DFT results

[MACE-MPA-0 (machine-learned potential)] Hf4CoPd (space group P4/mmm): lowest zone-center optical phonon frequency (negative if imaginary) = 51.58 cm⁻¹
[r²SCAN with spin–orbit coupling] BiIn2Te4 (space group P4/nnc) (remark: The undoped crystal's own electrons and holes change the coefficient by 10 μV/K or more up to 10¹⁸ per cm³ at 900 K, and the second set's often at heavier doping and lower temperature too. Those values hang on the gap, and on giving electrons and holes the same relaxation time. r2SCAN usually makes a gap too narrow. HSE06 gives these bands a gap of 1.17 eV): intrinsic thermopower at 600 K = 659 μV/K, intrinsic thermopower at 900 K = 446 μV/K
[DFT-r2SCAN] Sr3Zn5 (space group C2/m): Sr 4d PDOS at E_F (states/eV/Sr atom) = 0.93, Zn 3d PDOS at E_F (states/eV/Zn atom) = 0.007
[r²SCAN+rVV10] BaTe(100) [Fm-3m] grown on GeTe(11-20) [R3m]: separation work = 0.404 J/m2, minimum atom–atom distance between film and substrate = 2.85 angstrom, interface dipole potential = -0.901 eV